Calculated properties

formula; space group; functional; position of the strongest Raman peak [1/cm]; area fraction of the most intense Raman line in per cent; Raman efficiency of the strongest peak [×10⁻⁹ per cm per sr]; Raman scattering efficiency dS/dΩ summed over all modes [×10⁻⁹ per cm per sr]; mean ε∞
half-Heusler VCoSn; F-43m; r2SCAN; 227; 86; 26000; 31000; 27.53
ScAl3N4; Cm; r2SCAN; 751; 15; 41; 280; 4.81
TlSrVO4; P212121; r2SCAN; 847; 33; 380; 1200; 4.18
Ba2LaSbO6; C2/m; r2SCAN; 56; 39; 200; 520; 4.01
CaBi2SnO6; R3; r2SCAN; 73; 33; 990; 3000; 5.04
CrO3; Ama2; r2SCAN+rVV10 and r2SCAN; 1068; 26; 590; 2300; 4.04
AlSiS; R-3m; r2SCAN+rVV10 and r2SCAN; 158; 73; 2400; 3200; 6.59
P2Se2O9; Cc; r2SCAN; 77; 8; 170; 2100; 3.97